{"compound": "lead(II) oxide", "space_group": "No. 87", "system": "+1.2% [100]/[001] shear strain", "method": "rVV10", "remark": "without LO-TO splitting", "highest phonon wavenumber at q = 0 (without LO–TO splitting) [cm^-1]": 475}
{"compound": "VSe2H", "system": "sheet, two layers, turned 180°, Se over Se", "method": "rVV10", "interlayer binding energy Eb of the two sheets [J/m^2]": 0.338}
{"compound": "CaHgLi", "space_group": "No. 63", "method": "DFT (r2SCAN)", "heat of formation [eV per atom]": -0.43}
{"compound": "La3Pd2In9", "space_group": "Immm", "method": "DFT (r2SCAN)", "average net Bader charge per La atom [e]": 1.40, "average net Bader charge per Pd atom [e]": -0.85, "average net Bader charge per In atom [e]": -0.28}
{"compound": "BrILi2 (010) surface", "space_group": "No. 8", "system": "4.3 Å slab", "method": "r²SCAN+D3(BJ)-ATM", "remark": "doubtful: it includes the strain energy of another functional's geometry", "surface energy per unit area [J/m^2]": 0.22}
{"compound": "AlIrMnPd", "space_group": "No. 119", "method": "DFT (r2SCAN)", "Pd NQCC (absolute value) [MHz]": 67.7, "Pd NQR frequency ν_NQR (highest line) [MHz]": 20.3, "electric field gradient Vzz at Al [×10²¹ V/m²]": -0.14, "asymmetry parameter of the electric field gradient at Al": 0.00, "Al NQCC (absolute value) [MHz]": 0.493, "Al NQR frequency ν_NQR (highest line) [MHz]": 0.148}
{"compound": "NiRuIr", "space_group": "Ama2", "method": "DFT (r2SCAN)", "DOS(EF) (with SOC) [per eV per atom]": 1.21, "spin-orbit-corrected cohesive energy E_coh [eV per atom]": 5.66}
{"compound": "Fe9Y2Zr", "space_group": "No. 166", "method": "DFT (r2SCAN)", "electric field gradient Vzz at Y [×10²¹ V/m²]": -0.26, "asymmetry parameter of the electric field gradient at Y": 0.00, "electric field gradient Vzz at Zr [×10²¹ V/m²]": 6.79, "asymmetry parameter of the electric field gradient at Zr": 0.00, "Zr NQCC (absolute value) [MHz]": 28.9, "Zr NQR frequency ν_NQR (highest line) [MHz]": 8.67}
{"compound": "Sc2ZrZn2", "space_group": "Cmcm", "method": "DFT (r2SCAN)", "net magnetization [T]": 0.029, "spin polarization P at the Fermi energy [%]": 4}
{"compound": "CdGa4Sb4Se", "space_group": "No. 160", "system": "oxygen atom occupying an antimony lattice site, Wyck. 3a, frac. coords. 0 0 0.95, most defect-favoring growth limit", "method": "r²SCAN+rVV10 with HSE06 band edges", "charge-state +1 formation energy (EF at the VB maximum) [eV]": 2.39, "charge-state 0 formation energy (EF at the VB maximum) [eV]": 2.93, "charge-state -1 formation energy (EF at the VB maximum) [eV]": 3.20}
{"compound": "Ni2Sb2ScZr", "space_group": "No. 122", "method": "DFT (r2SCAN)", "real permittivity ε′ at 633 nm": 17, "optical dielectric constant (imaginary part, 633 nm)": 10}
{"compound": "IrLaSi3", "space_group": "No. 107", "system": "neutral iridium-site vacancy, Ir-rich conditions", "method": "DFT (r2SCAN)", "defect formation enthalpy ΔHf [eV]": 4.07}
{"compound": "F6NbY", "space_group": "No. 194", "method": "DFT (r2SCAN)", "remark": "the magnetic order is undecided", "net magnetic moment μ [μ_B/atom]": 0.12}
{"compound": "HNaO6P2", "space_group": "No. 15", "method": "DFT (r2SCAN)", "energy spacing of the two uppermost valence bands [eV]": 0.00}
{"compound": "IrSSi", "space_group": "No. 14", "system": "at a temperature of 300 K", "method": "DFT (r2SCAN)", "cubic anharmonic force as a percentage of the harmonic force at classical thermal displacements": 12, "percent 4-phonon contribution to τ⁻¹ of heat-carrying phonons": 2, "percentage contribution of tunneling to thermal conductivity": 0.00}
{"compound": "Pd2SrZn5", "space_group": "No. 71", "method": "DFT (r2SCAN)", "imaginary part of the interband dielectric function at 0.5 eV": 115, "imaginary part of the interband dielectric function at 0.75 eV": 73, "imaginary part of the interband dielectric function at 1 eV": 41, "imaginary part of the interband dielectric function at 1.25 eV": 29, "imaginary part of the interband dielectric function at 1.5 eV": 25, "imaginary part of the interband dielectric function at 2 eV": 9.9}
{"compound": "Bi2La4Sb2ScZr3", "space_group": "No. 5", "method": "DFT (r2SCAN)", "average volume per atom [Å^3/atom]": 29.1}
{"compound": "AcSe2Tl (11-20) surface", "space_group": "No. 166", "system": "11.3 Å slab", "method": "sX-LDA", "VBM depth below vacuum [eV]": 4.40}
{"compound": "RbBSe3", "space_group": "P21/c", "system": "P on Se's site, site 4e at 0.44 0.68 0.68", "method": "r²SCAN+rVV10 with HSE06 band edges", "ZPL (e⁻ capture at q = 0) [eV]": 1.64, "reorganization energy for electron capture by the q = 0 defect [eV]": 1.03, "average phonon energy for electron capture in charge state 0 [meV]": 20, "lower limit of the Huang-Rhys parameter for electron capture at q = 0": 50.9, "classical barrier for nonradiative electron capture in the 0 charge state [eV]": 0.09, "emission peak energy for radiative electron capture in charge state 0 [eV]": 0.61}
{"compound": "Al3MgSr2", "space_group": "No. 166", "method": "DFT (r2SCAN)", "ρ × λ (worst axis) [×10⁻¹⁶ Ω m²]": 17.1}
{"compound": "BiGaSe", "space_group": "No. 62", "method": "r²SCAN+rVV10", "remark": "with spin-orbit coupling", "formation energy ΔEcp relative to the most competing phases [meV per atom]": 59}
{"compound": "ClCu2O8Pb2RuSr2", "space_group": "No. 123", "method": "r²SCAN+U", "heat of formation [eV per atom]": -1.71}
{"compound": "AlBP2", "space_group": "No. 115", "system": "at a pressure of 4 GPa", "method": "DFT (PBEsol)", "softest optical mode frequency at q = 0 (negative if unstable) [cm^-1]": 170.0}
{"compound": "BPSi2", "space_group": "No. 122", "system": "at a pressure of 12 GPa", "method": "DFT (r2SCAN)", "cell parameter a [Å]": 4.831, "c-axis length [Å]": 9.591, "crystal density [g/cm³]": 2.907, "average nearest-neighbor distance ⟨dNN⟩ [Å]": 2.026, "shortest P–X distance (X in the first shell) [Å]": 2.235, "d_max from P to its first coordination shell [Å]": 2.235}
{"compound": "Se4Sn2TaTe2", "space_group": "No. 12", "system": "-0.5% equibiaxial strain in (001)", "method": "DFT (LDA)", "average volume per atom [Å^3/atom]": 25.4}
{"compound": "BBe2F2FrO3", "space_group": "No. 155", "method": "DFT (r2SCAN)", "energy above the ground-state hull [meV per atom]": 0.0, "crystal density [g/cm³]": 4.43, "spin-orbit-corrected formation energy per atom [eV per atom]": -3.019}
{"compound": "LaMgMnSi2", "space_group": "No. 119", "method": "r²SCAN+SOC", "spin magnetization [T]": 0.42}
{"compound": "V2B3(010)/hexagonal CdSe(10-10)", "method": "r²SCAN+rVV10", "remark": "this method failed a lab check: work of separation", "separation work [J/m^2]": 1.63}
{"compound": "AgBa2Sr4", "space_group": "No. 10", "method": "DFT (r2SCAN)", "average net Bader charge per Ba atom [e]": -0.17, "average net Bader charge per Sr atom [e]": 0.62, "average net Bader charge per Ag atom [e]": -2.15}
{"compound": "RbH2SBr", "space_group": "Pmma", "method": "r²SCAN+rVV10", "E_exf per unit area [meV/Å²]": 17.9, "energy cost per atom of exfoliating a layer [meV per atom]": 83, "ionisation energy I of the free-standing layer [eV]": 5.40, "1L electron affinity [eV]": 0.95, "overall nucleus-to-nucleus thickness of the 2D sheet [Å]": 7.14}
{"compound": "N2S3Sm4", "space_group": "No. 12", "method": "DFT (r2SCAN)", "shear elastic modulus [GPa]": 42.7, "E [GPa]": 109, "Poisson ratio": 0.27, "crystal density [g/cm³]": 5.87, "bulk modulus B [GPa]": 76.9, "universal anisotropy index A^U": 0.63}
{"compound": "Ru6SnTi5", "space_group": "No. 71", "method": "DFT (r2SCAN)", "average volume per atom [Å^3/atom]": 14.7}